1. film of Pt(111) on AlF₃(011̄2): r²SCAN+rVV10 with HSE06 band edges φBn 2.60 eV
2. Ba₂ZrTe₂S₂ in I4/mmm, no. 139: r²SCAN+rVV10 root-mean-square displacement of Ba along one axis at 298 K 0.111 Å, root-mean-square displacement of Zr along one axis at 298 K 0.091 Å, root-mean-square displacement of Te along one axis at 298 K 0.110 Å, root-mean-square displacement of S along one axis at 298 K 0.111 Å
3. RbLuSe₂ in R3̄m, no. 166: r²SCAN+rVV10 mean vibrational wavenumber of the Rb sublattice 84 1/cm, mean vibrational wavenumber of the Lu sublattice 99 1/cm, mean vibrational wavenumber of the Se sublattice 138 1/cm
4. Ti₆ZnBi in P6̄m2, no. 187: MN15-L N(E) within ~0.4 eV of EF 1.039 states/eV per atom
5. Si(110) contacted by Au: r2SCAN interfacial energy 0.479 J m⁻²
6. BaBS₃ in P2₁/c, no. 14: r2SCAN atomic volume 27.2 Å³/atom
7. Rh₂Ga₃ in P3̄m1, no. 164: r2SCAN CIE L* 77, a* -3, CIELAB b* 9, CIELAB chroma C* 10
8. RbAlF₄ in Pmmn, no. 59: r2SCAN ⟨V_Bader⟩(Rb) 23.7 Å3, ⟨V_Bader⟩(Al) 3.0 Å3, ⟨V_Bader⟩(F) 13.8 Å3
9. TaCr₃Pt₁₂ in P4/mmm, no. 123: r2SCAN atomic volume 15.1 Å³/atom
10. Cs2Sc2HfS6 in C2/m: r²SCAN+rVV10 shifted to the HSE06 gap direct-transition absorption onset at α = 1 × 10⁴ cm⁻¹ 3.42 eV, calculated optical absorption onset relative to Eg 0.83 eV, direct-transition absorption onset at α = 10 × 10⁴ cm⁻¹ 3.48 eV, 589 nm absorption coefficient due to k-conserving transitions 0.00 per μm, ideal PCE at 0.5 μm absorber thickness (direct transitions only) 1.3 %
11. LaCo₂As₂ in P4/nmm, no. 129: r2SCAN calculated band gap 0.00 eV
12. defect-spinel Al₂S₃, interstitial Al, growth conditions giving the lowest defect formation energy: r²SCAN with HSE06 band edges (remark: further charges may be stable) defect formation energy ΔHD,q (q = +3, EF = EV) -4.95 eV, defect formation energy ΔHD,q (q = +2, EF = EV) -2.38 eV, defect formation energy ΔHD,q (q = +1, EF = EV) -0.87 eV
13. NiAl₄Ga in P4/mmm, no. 123: TM N(E) within ~0.2 eV of EF 0.246 states/eV per atom
14. ordered Ba₀.₂₅Ca₀.₇₅Au in P4/mmm, no. 123: r2SCAN shortest Ca–Au distance 3.11 Å, shortest Ba–Au distance 3.34 Å
15. CaAgCu2Cl6 in P-1: r²SCAN+U electron occupation of the 4d subshell per silver atom 9.9, VBM-referenced center of mass of the occupied Ag 4d partial DOS -2.01 eV, electron occupation of the 3d subshell per copper atom 9.6, VBM-referenced center of mass of the occupied Cu 3d partial DOS -2.19 eV, electron occupation of the 3p subshell per chlorine atom 5.6, VBM-referenced center of mass of the occupied Cl 3p partial DOS -2.84 eV
16. Zn₂In₃Ga₄ in P1̄, no. 2: r2SCAN bulk modulus K 41 GPa